Calculated properties

| Compound | Symmetry | Theory | Spectral reflectance R(λ) at 450 nm [%] | Spectral reflectance R(λ) at 550 nm [%] | Spectral reflectance R(λ) at 633 nm [%] | Spectral reflectance R(λ) at 650 nm [%] |
|---|---|---|---|---|---|---|
| Rh₅Pt₄Zn intermetallic | Pmmm, #47 | DFT (r2SCAN) | 73 | 77 | 79 | 79 |
| Ca₂YAg intermetallic | P4mm, #99 | DFT (r2SCAN) | 52 | 58 | 68 | 69 |
| Ti5VZn2 | I4/mmm | DFT (r2SCAN) | 50 | 52 | 53 | 53 |
| NdPd₂Si (neodymium palladium silicide) | Pnma, #62 | DFT (r2SCAN) | 44 | 54 | 54 | 55 |
| Hf₂CrCo₃ intermetallic | R-3m, #166 | DFT (r2SCAN) | 58 | 59 | 61 | 61 |
| Tm₂Pd₂Pb intermetallic | P4/mbm, #127 | DFT (r2SCAN) | 53 | 53 | 53 | 54 |
| NdScSi (neodymium scandium silicide) | I4/mmm, #139 | DFT (r2SCAN) | 47 | 47 | 51 | 51 |
| Ti₂CuZn intermetallic | P4/mmm, #123 | DFT (r2SCAN) | 48 | 49 | 46 | 46 |